Simulation summary

palladium tin arsenide (Pd6Sn2As) (#189) by DFT-r2SCAN -> λ_ep 0.23, relative contribution of the three lowest phonon branches to λ 44 %, superconducting transition temperature 0.00 K, T_c^aniso 0.00 K, Sommerfeld constant γ including the electron-phonon factor (1 + λ) 5.1 mJ/(K² mol of formula units), spin-summed Fermi-level DOS 0.19 per eV per atom
intermetallic MnNi5 (#65) by DFT-PBEsol -> λ_ep (minority spin) 0.21, minority-spin transport electron-phonon coupling constant 0.22